crystal	symmetry	method	result
GeBiSbS4	I-4m2	LDA	cell volume V (Z = 2) 317.3 Å³
Bi2Se2Te	C2/m	vdW-DF	cell volume V 346.8 Å³; number of formula units Z 2; volume per atom 34.68 Å³
FeFrO₆Sn₂	P-1	r2SCAN	cell volume V (Z = 2) 373.4 Å³
AgGaGeSe₄	I-4	r2SCAN	cell volume V (14 atoms) 357.0 Å³
Ba₂BiCu₂Sb	P-4m2	HSE06	cell volume V 363.0 Å³; number of formula units Z 2
C₃Ta₂Zr	C2/c	PBE	cell volume V (Z = 4) 281.3 Å³
Ta5W3	Im-3m	PET-OMat-S (machine-learned potential)	cell volume V (Z = 2) 277.6 Å³
BaNa₂Se₄Si	I-42m	PET-OMAD-S+D3(BJ) (machine-learned potential)	cell volume V (16 atoms) 416.5 Å³
RuIrSi2	P21	r2SCAN	cell volume V 106.2 Å³; number of formula units Z 2; volume per atom 13.27 Å³
GaScZn	P6₃/mmc	r2SCAN	cell volume V 103.8 Å³; number of formula units Z 2; volume per atom 17.30 Å³
CNbSiZr	R3m	MACE-MPA-0 (machine-learned potential)	cell volume V (hexagonal axes, Z = 3) 183.9 Å³
cubic potassium tetrahydroborate	F-43m	r2SCAN	cell volume V (Z = 4) 289.3 Å³
lead bromoiodide	Aem2	rev-vdW-DF2	cell volume V 403.9 Å³; number of formula units Z 4; volume per atom 33.66 Å³
As₃SSc₄	Cmmm	r2SCAN	cell volume V 317.3 Å³; number of atoms in the cell 16
LiTe₂V	P3m1	PBEsol	cell volume V (8 atoms) 168.9 Å³; volume per atom 21.11 Å³
Al₂GaIn₂N₅	C2	PBE	cell volume V 258.6 Å³; number of atoms in the cell 20